DFT results

Formula, Symmetry, System, Method, Result
V₂Fe₂C₃, "C2/m, no. 12", -, r2SCAN, largest atomic moment 2.15 μB; magnetisation 0.00 T; size of the spin polarisation at Fermi level 0.00 %; lead of parallel spins over the best other order -105 meV per magnetic atom
BaCu₂, "P6/mmm, no. 191", -, HSE06, bulk modulus 35 GPa
Zn₂MnTeO₆, "C2/c, no. 15", -, r²SCAN+U, isochoric specific heat at 298 K 0.466 J/(g K)
Y₂MnO₂Se₂, "Cmc2₁, no. 36", -, r2SCAN, mean electron mass 3.80 m_e
C4H8N2O2S, P-1, -, r²SCAN+rVV10, elastic constant (C11) 20.9 GPa; elastic constant (C12) 13.6 GPa; elastic constant (C13) 12.7 GPa; elastic constant (C22) 17.2 GPa; elastic constant (C23) 8.5 GPa; elastic constant (C33) 29.0 GPa
CsRbLi₄BiSb, "Pmm2, no. 25", pressure: 2 GPa, vdW-DF2, lowest optical phonon at the zone centre (negative if imaginary) 41.47 cm⁻¹
SrCa₂Zn₂, "Cmmm, no. 65", -, G₀W₀@r²SCAN, lifetime of electrons at 2 eV by G0W0 3.02 fs; inelastic mean free path of electrons at 2 eV by G0W0 1.2 nm; inelastic mean free path of electrons at 5 eV by G0W0 0.3 nm; lifetime of holes at 2 eV by G0W0 1.9 fs; inelastic mean free path of holes at 2 eV by G0W0 1.0 nm
InBS₂, "R3̄m, no. 166", -, r2SCAN, vibrational free energy (50 K) 54 meV/atom; vibrational free energy (100 K) 49 meV/atom; vibrational free energy (200 K) 31 meV/atom; vibrational free energy (298 K) 5 meV/atom; vibrational free energy (600 K) -114 meV/atom; vibrational free energy (1000 K) -328 meV/atom
C₁₃H₁₅N₃O₅, "P1̄, no. 2", -, r²SCAN+rVV10, "electrons per atom (filled shells, N 2p) 3.8; band centre from the valence band top (filled shells, N 2p) -5.42 eV"
Ca₈LiPd₃, "P422, no. 89", -, r2SCAN, lowest optical phonon at the zone centre (negative if imaginary) -30.24 cm⁻¹
antiferroelectric Pb₂MgWO₆, -, evaluated at temperature T = 300 K, r2SCAN, median free path (heat carriers) 6.7 nm; median speed (heat carriers) 2.1 km/s; median lifetime (heat carriers) 4.6 ps
Cr2SnTeO8, Cmmm, -, r²SCAN+U, mean electron mass 0.65 m_e